Computed values

Calculations on CB electrons in Cu<sub>2</sub>CdSiSeS<sub>3</sub> (No. 8) with r2SCAN with spin–orbit coupling yield a highest power factor over relaxation time (with a coefficient of at least 100 microvolt per K, 600 K) of 4.8 ×10¹⁰ W/(m K² s) and a highest power factor over relaxation time (with a coefficient of at least 100 microvolt per K, 900 K) of 9.6 ×10¹⁰ W/(m K² s).
With r2SCAN with spin–orbit coupling, we obtain for mobile holes (h⁺) in Be<sub>2</sub>PN<sub>3</sub> (No. 36) a highest power factor over relaxation time (300 K) of 9.1 ×10¹⁰ W/(m K² s), a highest power factor over relaxation time (600 K) of 35 ×10¹⁰ W/(m K² s) and a highest power factor over relaxation time (900 K) of 58 ×10¹⁰ W/(m K² s).
Calculations on mobile holes (h⁺) in HgCd<sub>2</sub>Se<sub>3</sub> (No. 9) with r2SCAN with spin–orbit coupling (remark: The undoped crystal's own electrons and holes change the coefficient by 10 μV/K or more up to 10¹⁸ per cm³ at 600 K and up to 10¹⁹ at 900 K, and the second set's often at heavier doping and lower temperature too. Those values, of which some even have their sign reversed, hang on the gap, and on giving electrons and holes the same relaxation time. r2SCAN usually makes a gap too narrow. HSE06 gives these bands a gap of 0.81 eV) yield a highest power factor over relaxation time (with a coefficient of at least 100 microvolt per K, 300 K) of 6.2 ×10¹⁰ W/(m K² s) and a highest power factor over relaxation time (with a coefficient of at least 100 microvolt per K, 600 K) of 25 ×10¹⁰ W/(m K² s).
With HSE06 with spin–orbit coupling, we obtain for CB electrons in Ba<sub>2</sub>PdO<sub>3</sub> (No. 71) a highest power factor over relaxation time (with a coefficient of at least 100 microvolt per K, 300 K) of 15 ×10¹⁰ W/(m K² s).
With r2SCAN with spin–orbit coupling, we obtain for mobile holes (h⁺) in ordered SrHf<sub>0.5</sub>Zr<sub>0.5</sub>O<sub>3</sub> (No. 225) a highest power factor over relaxation time (300 K) of 33 ×10¹⁰ W/(m K² s), a highest power factor over relaxation time (600 K) of 68 ×10¹⁰ W/(m K² s) and a highest power factor over relaxation time (900 K) of 92 ×10¹⁰ W/(m K² s).
With HSE06 with spin–orbit coupling, we obtain for electrons as charge carriers in C2H3AgN4 (C2/c) a highest power factor over relaxation time (300 K) of 5.1 ×10¹⁰ W/(m K² s), a highest power factor over relaxation time (600 K) of 11 ×10¹⁰ W/(m K² s) and a highest power factor over relaxation time (900 K) of 14 ×10¹⁰ W/(m K² s).
Calculations on CB electrons in KLiSi<sub>2</sub>O<sub>5</sub> (No. 4) with HSE06 with spin–orbit coupling yield a highest power factor over relaxation time (300 K) of 3.0 ×10¹⁰ W/(m K² s), a highest power factor over relaxation time (600 K) of 8.3 ×10¹⁰ W/(m K² s) and a highest power factor over relaxation time (900 K) of 15 ×10¹⁰ W/(m K² s).
Calculations on CB electrons in TeSe<sub>4</sub> (No. 9) with r2SCAN with spin–orbit coupling (remark: The undoped crystal's own electrons and holes change the coefficient by 10 μV/K or more up to 10¹⁸ per cm³ at 600 K and up to 10¹⁹ at 900 K, and the second set's often at heavier doping and lower temperature too. Those values, of which some even have their sign reversed, hang on the gap, and on giving electrons and holes the same relaxation time. r2SCAN usually makes a gap too narrow. HSE06 gives these bands a gap of 1.09 eV) yield a highest power factor over relaxation time (300 K) of 10 ×10¹⁰ W/(m K² s) and a highest power factor over relaxation time (600 K) of 19 ×10¹⁰ W/(m K² s).
With r2SCAN with spin–orbit coupling, we obtain for mobile holes (h⁺) in Ba<sub>2</sub>PbUO<sub>6</sub> (No. 225) (remark: The undoped crystal's own electrons and holes change the coefficient by 10 μV/K or more up to 10¹⁸ per cm³ at 900 K, and the second set's often at heavier doping and lower temperature too. Those values hang on the gap, and on giving electrons and holes the same relaxation time. r2SCAN usually makes a gap too narrow. HSE06 gives these bands a gap of 2.46 eV) a highest power factor over relaxation time (300 K) of 22 ×10¹⁰ W/(m K² s), a highest power factor over relaxation time (600 K) of 35 ×10¹⁰ W/(m K² s) and a highest power factor over relaxation time (900 K) of 39 ×10¹⁰ W/(m K² s).
Calculations on CB electrons in Sr<sub>3</sub>Si<sub>2</sub>As<sub>4</sub> (No. 15) with HSE06 with spin–orbit coupling yield a highest power factor over relaxation time (300 K) of 9.3 ×10¹⁰ W/(m K² s), a highest power factor over relaxation time (600 K) of 26 ×10¹⁰ W/(m K² s) and a highest power factor over relaxation time (900 K) of 40 ×10¹⁰ W/(m K² s).
Calculations on CB electrons in Ca<sub>2</sub>Hf<sub>3</sub>O<sub>8</sub> (No. 12) with r2SCAN with spin–orbit coupling yield a highest power factor over relaxation time (300 K) of 5.9 ×10¹⁰ W/(m K² s), a highest power factor over relaxation time (600 K) of 20 ×10¹⁰ W/(m K² s) and a highest power factor over relaxation time (900 K) of 36 ×10¹⁰ W/(m K² s).
With HSE06 hybrid DFT, we obtain for holes in LiNdGe (P-62m) a highest power factor over relaxation time (with a coefficient of at least 100 microvolt per K, 600 K) of 31 ×10¹⁰ W/(m K² s).
Calculations on mobile holes (h⁺) in Zn<sub>2</sub>GeTe<sub>4</sub> (No. 121) with r2SCAN with spin–orbit coupling (remark: The undoped crystal's own electrons and holes change the coefficient by 10 μV/K or more up to 10¹⁸ per cm³ at 600 K and up to 10¹⁹ at 900 K, and the second set's often at heavier doping and lower temperature too. Those values hang on the gap, and on giving electrons and holes the same relaxation time. r2SCAN usually makes a gap too narrow. HSE06 gives these bands a gap of 0.88 eV) yield a highest power factor over relaxation time (300 K) of 6.9 ×10¹⁰ W/(m K² s), a highest power factor over relaxation time (600 K) of 20 ×10¹⁰ W/(m K² s) and a highest power factor over relaxation time (900 K) of 36 ×10¹⁰ W/(m K² s).
With r2SCAN with spin–orbit coupling, we obtain for mobile holes (h⁺) in In<sub>2</sub>SnS (No. 122) (remark: The undoped crystal's own electrons and holes change the coefficient by 10 μV/K or more up to 10¹⁹ per cm³ at 300 K, up to 10²⁰ at 600 K and up to 10²⁰ at 900 K, and the second set's often at heavier doping and lower temperature too. Those values, of which some even have their sign reversed, hang on the gap, and on giving electrons and holes the same relaxation time. r2SCAN can close a real gap. HSE06 gives these bands a gap of 0.25 eV) a highest power factor over relaxation time (300 K) of 11 ×10¹⁰ W/(m K² s), a highest power factor over relaxation time (600 K) of 32 ×10¹⁰ W/(m K² s) and a highest power factor over relaxation time (900 K) of 48 ×10¹⁰ W/(m K² s).
Calculations on CB electrons in Ag<sub>2</sub>CdSnS<sub>4</sub> (No. 6) with r2SCAN with spin–orbit coupling (remark: The undoped crystal's own electrons and holes change the coefficient by 10 μV/K or more up to 10¹⁹ per cm³ at 300 K, up to 10¹⁹ at 600 K and up to 10²⁰ at 900 K, and the second set's often at heavier doping and lower temperature too. Those values hang on the gap, and on giving electrons and holes the same relaxation time. r2SCAN can close a real gap. HSE06 gives these bands a gap of 0.41 eV) yield a highest power factor over relaxation time (300 K) of 2.6 ×10¹⁰ W/(m K² s), a highest power factor over relaxation time (600 K) of 8.4 ×10¹⁰ W/(m K² s) and a highest power factor over relaxation time (900 K) of 15 ×10¹⁰ W/(m K² s).
With r2SCAN with spin–orbit coupling, we obtain for CB electrons in NaInSi<sub>2</sub>O<sub>6</sub> pyroxene a highest power factor over relaxation time (300 K) of 2.7 ×10¹⁰ W/(m K² s), a highest power factor over relaxation time (600 K) of 7.6 ×10¹⁰ W/(m K² s) and a highest power factor over relaxation time (900 K) of 14 ×10¹⁰ W/(m K² s).
With HSE06 with spin–orbit coupling, we obtain for mobile holes (h⁺) in Ba<sub>3</sub>V<sub>2</sub>Se<sub>8</sub> (No. 166) a highest power factor over relaxation time (with a coefficient of at least 100 microvolt per K, 300 K) of 6.2 ×10¹⁰ W/(m K² s) and a highest power factor over relaxation time (with a coefficient of at least 100 microvolt per K, 600 K) of 13 ×10¹⁰ W/(m K² s).
Calculations on mobile holes (h⁺) in Ba<sub>2</sub>P<sub>7</sub>Cl (No. 11) with r2SCAN with spin–orbit coupling yield a highest power factor over relaxation time (300 K) of 13 ×10¹⁰ W/(m K² s), a highest power factor over relaxation time (600 K) of 29 ×10¹⁰ W/(m K² s) and a highest power factor over relaxation time (900 K) of 36 ×10¹⁰ W/(m K² s).
Calculations on mobile holes (h⁺) in ScInO<sub>3</sub> (No. 194) with r2SCAN with spin–orbit coupling yield a highest power factor over relaxation time (300 K) of 42 ×10¹⁰ W/(m K² s).
Calculations on CB electrons in half-Heusler ZrNiSn (No. 216) with HSE06 with spin–orbit coupling yield a highest power factor over relaxation time (300 K) of 13 ×10¹⁰ W/(m K² s), a highest power factor over relaxation time (600 K) of 36 ×10¹⁰ W/(m K² s) and a highest power factor over relaxation time (900 K) of 62 ×10¹⁰ W/(m K² s).
With r2SCAN with spin–orbit coupling, we obtain for mobile holes (h⁺) in BaPt<sub>2</sub>P<sub>3</sub> (No. 14) (remark: The undoped crystal's own electrons and holes change the coefficient by 10 μV/K or more up to 10¹⁸ per cm³ at 300 K, up to 10²⁰ at 600 K and up to 10²⁰ at 900 K, and the second set's often at heavier doping and lower temperature too. Those values hang on the gap, and on giving electrons and holes the same relaxation time. r2SCAN usually makes a gap too narrow. HSE06 gives these bands a gap of 0.46 eV) a highest power factor over relaxation time (300 K) of 10 ×10¹⁰ W/(m K² s), a highest power factor over relaxation time (600 K) of 24 ×10¹⁰ W/(m K² s) and a highest power factor over relaxation time (900 K) of 29 ×10¹⁰ W/(m K² s).
Calculations on mobile holes (h⁺) in TlScSe<sub>2</sub> (No. 166) with HSE06 with spin–orbit coupling yield a highest power factor over relaxation time (300 K) of 2.6 ×10¹⁰ W/(m K² s), a highest power factor over relaxation time (600 K) of 7.0 ×10¹⁰ W/(m K² s) and a highest power factor over relaxation time (900 K) of 13 ×10¹⁰ W/(m K² s).
Calculations on CB electrons in Mg<sub>4</sub>B<sub>6</sub>O<sub>12</sub>S (No. 217) with HSE06 with spin–orbit coupling yield a highest power factor over relaxation time (300 K) of 2.9 ×10¹⁰ W/(m K² s), a highest power factor over relaxation time (600 K) of 8.0 ×10¹⁰ W/(m K² s) and a highest power factor over relaxation time (900 K) of 14 ×10¹⁰ W/(m K² s).
Calculations on holes in ScSiTe3 (P-31m) with r2SCAN with spin–orbit coupling (remark: The undoped crystal's own electrons and holes change the coefficient by 10 μV/K or more up to 10¹⁸ per cm³ at 600 K and up to 10¹⁹ at 900 K, and the second set's often at heavier doping and lower temperature too. Those values hang on the gap, and on giving electrons and holes the same relaxation time. r2SCAN usually makes a gap too narrow. HSE06 gives these bands a gap of 0.97 eV) yield a highest power factor over relaxation time (300 K) of 6.7 ×10¹⁰ W/(m K² s), a highest power factor over relaxation time (600 K) of 17 ×10¹⁰ W/(m K² s) and a highest power factor over relaxation time (900 K) of 27 ×10¹⁰ W/(m K² s).